Computed values

compound  space group  functional  result
monoclinic NbCuOCl₄  C2, #5  r2SCAN+D4  unit cell volume (14 atoms) 283.9 Å³
cubic ordered Mg₀.₂₅Cd₀.₇₅Te  P4̄3m, #215  SCAN+rVV10  unit-cell volume 272.7 Å³; number of atoms in the cell 8
SiGe  I-4m2  WC  cell volume 257.3 Å³; number of formula units Z 6
tetragonal barium aluminum sulfide BaAl₂S₄  I422, #97  r2SCAN  cell volume V 359.4 Å³; number of atoms in the cell 14; volume per atom 25.68 Å³
hexagonal gallium telluride GaTe  P6₃/mmc, #194  r2SCAN  cell volume V 255.1 Å³; number of atoms in the cell 8
SrZrTeO6  P312  PET-OMat-S (machine-learned potential)  cell volume 138.1 Å³; number of formula units Z 1
rhombohedral Hf₂MoAl₃ intermetallic  R3̄m, #166  rMS-RPBEl  cell volume (hexagonal axes, Z = 3) 315.9 Å³
rhombohedral Sr₆YGaB₆O₁₈  R3̄, #148  HSE06  volume of the unit cell (hexagonal axes, Z = 3) 1184 Å³
orthorhombic ordered W₀.₅Mo₀.₅C  Imm2, #44  PBE  conventional cell volume (8 atoms) 83.54 Å³
tetragonal sodium aluminum silicide NaAlSi  P4/nmm, #129  r2SCAN  conventional cell volume 122.9 Å³; number of formula units Z 2
tetragonal W₂CoPtNi₂ intermetallic  P4mm, #99  r2SCAN  volume of the conventional unit cell (Z = 1) 78.90 Å³
orthorhombic Ni₂CuAgIn₂ intermetallic  Amm2, #38  r2SCAN  cell volume V (12 atoms) 207.9 Å³
rhombohedral BiSnSbTe₄  R3m, #160  LDA  volume of the unit cell (hexagonal axes, 21 atoms) 667.3 Å³; volume per atom 31.78 Å³
monoclinic Al₂GeSiO₇  Cm, #8  PBE  volume of the conventional unit cell (Z = 2) 236.4 Å³; volume per atom 10.74 Å³
tetragonal TaIrGa₅ intermetallic  P4/mmm, #123  r2SCAN+SOC  cell volume 114.2 Å³; number of formula units Z 1
monoclinic Sb₄Te₃Se₃  Cm, #8  r2SCAN+rVV10  conventional cell volume 601.8 Å³; number of formula units Z 2